Calculated properties

## BaGeAsP (I212121)
DFT-PBEsol results
unit cell volume (Z = 4): 423.8 Å³

## RbCuTe2 (P4/nmm)
r²SCAN+rVV10 results
unit cell volume: 245.3 Å³
number of formula units Z: 2

## La4NiSe3 (P2/c)
r²SCAN+rVV10 results
unit cell volume (16 atoms): 445.1 Å³
volume per atom: 27.82 Å³

## Ca4N2ClI (P-6m2)
DFT-HSE06 results
unit cell volume: 167.3 Å³
number of atoms in the cell: 8

## Ge4Se3S (Pm)
rVV10 results
unit cell volume: 194.4 Å³
number of formula units Z: 1
volume per atom: 24.30 Å³

## Sn2Pb2SSe3 (R3m)
DFT-r2SCAN results
unit cell volume (hexagonal axes): 666.6 Å³
number of atoms in the cell: 24
volume per atom: 27.77 Å³

## Cu3VO6 (Cmc21)
r²SCAN+U+rVV10 results
unit cell volume (Z = 4): 487.2 Å³

## SnSiF (P2/c)
r²SCAN+rVV10 results
unit cell volume (Z = 24): 1481 Å³

## Hf2NbMn3 (R-3m)
optB86b-vdW results
unit cell volume (hexagonal axes): 275.4 Å³
number of formula units Z: 3
volume per atom: 15.30 Å³

## BaSb (P63/mmc)
MACE-MPA-0 (machine-learned potential) results
unit cell volume (4 atoms): 171.1 Å³

## MgSn3O4 (P4mm)
rev-vdW-DF2 results
unit cell volume: 143.4 Å³
number of formula units Z: 1

## FeGa (Pm-3m)
PET-OMat-S (machine-learned potential) results
unit cell volume: 24.23 Å³
number of atoms in the cell: 2

## PbSiO4 (Pmn21)
DFT-PBEsol results
unit cell volume: 129.5 Å³
number of formula units Z: 2

## ScGa2N3 (Imm2)
DFT-r2SCAN results
unit cell volume: 422.6 Å³
number of atoms in the cell: 36
volume per atom: 11.74 Å³

## PtAl4Ge (P4/mmm)
mBEEF results
unit cell volume (Z = 1): 105.4 Å³

## V12MoWMn2 (I4/mmm)
PET-OMat-S (machine-learned potential) results
unit cell volume: 426.1 Å³
number of formula units Z: 2
volume per atom: 13.32 Å³

## α-quartz SiO2
non-SCC DFTB (tight binding) results
unit cell volume (9 atoms): 110.7 Å³
volume per atom: 12.30 Å³

## HgZnOSe (P3m1)
MACE-MPA-0 (machine-learned potential) results
unit cell volume (Z = 1): 76.92 Å³

## GeSc2Te4 (I-4m2)
DFT-r2SCAN results
unit cell volume: 409.2 Å³
number of formula units Z: 2

## TiRhSn (F-43m)
DFT-r2SCAN results
unit cell volume: 232.7 Å³
number of formula units Z: 4

## PdCrO2 delafossite
vdW-DF2 results
unit cell volume (hexagonal axes): 146.8 Å³
number of atoms in the cell: 12
volume per atom: 12.23 Å³

## La2Ir4AlSn3 (P-4m2)
DFT-r2SCAN results
unit cell volume (10 atoms): 212.3 Å³
volume per atom: 21.23 Å³

## MgHg2Te3 (P3m1)
PET-OMAD-S (machine-learned potential) results
unit cell volume: 410.4 Å³
number of atoms in the cell: 12

## LiCe2PuS5 (Cmc21)
DFT-r2SCAN results
unit cell volume (Z = 4): 808.9 Å³

## Ir2Mg3 (P-3m1)
BEEF-vdW results
unit cell volume (Z = 1): 93.03 Å³

## InS (Fm-3m)
PET-OMAD-S (machine-learned potential) results
unit cell volume: 175.7 Å³
number of atoms in the cell: 8
volume per atom: 21.97 Å³

## C14 Laves phase NbFe2 (P63/mmc)
r²SCAN+rVV10 results
unit cell volume (12 atoms): 163.0 Å³
volume per atom: 13.58 Å³

## TaNbN2 (Pc)
AM05 results
unit cell volume (8 atoms): 85.20 Å³

## Sc4Sb2O (I4/mmm)
DFT-r2SCAN results
unit cell volume (Z = 2): 280.3 Å³

## wolframite-type MgWO4 (P2/c)
SCAN results
unit cell volume: 129.7 Å³
number of atoms in the cell: 12
volume per atom: 10.81 Å³

## Na2CrReO6 (C2/m)
r²SCAN+U results
unit cell volume (Z = 2): 214.4 Å³

## Sr2SnO3Se (Ama2)
DFT-PBEsol results
unit cell volume (Z = 4): 565.6 Å³
volume per atom: 20.20 Å³